| Formula | Space group | Theory | Unit cell volume [Å³] | Number of atoms in the cell | Volume per atom [Å³] |
|---|---|---|---|---|---|
| Ti₈Al₂BiSb | P1̄ | HISS | 206.9 | 12 | 17.25 |